Compound & Space group & Method & Result \\
\hline
GeSc₄STe₆ & P-3m1 & rVV10 & unit-cell volume 343.2 Å³; number of formula units Z 1; volume per atom 28.60 Å³ \\
BeH(BH₄) & P2₁ & PBE & unit cell volume (Z = 2) 161.4 Å³; volume per atom 11.53 Å³ \\
ScNbS₄ & P2/c & LDA & unit cell volume 238.0 Å³; number of formula units Z 2 \\
In₃AlAs₂Sb₂ & Pmm2 & LDA & conventional cell volume 233.5 Å³; number of formula units Z 1 \\
Aurivillius-phase BaBi₂Ta₂O₉ & I4/mmm & PBEsol & cell volume (28 atoms) 380.2 Å³ \\
Al4HfTiO10 & Amm2 & BEEF-vdW & conventional cell volume (32 atoms) 350.3 Å³ \\
wurtzite CdS & P63mc & PET-OMAD-S+D3(BJ) (machine-learned potential) & unit cell volume (4 atoms) 96.16 Å³; volume per atom 24.04 Å³ \\
β-SnB₄O₇ & - & r2SCAN & conventional cell volume (Z = 2) 205.0 Å³ \\
NaYF₄ & P3 & r2SCAN & volume of the unit cell 216.4 Å³; number of atoms in the cell 18 \\
Hf4ZrTiN2 & C2/m & PBEsol & unit cell volume 264.3 Å³; number of atoms in the cell 16 \\
Zn₂SbTe & P-6m2 & WC & unit cell volume 89.27 Å³; number of formula units Z 1 \\
GaAl₂P₃ & Imm2 & SevenNet-l3i5+D3(BJ) (machine-learned potential) & cell volume V (Z = 2) 242.1 Å³ \\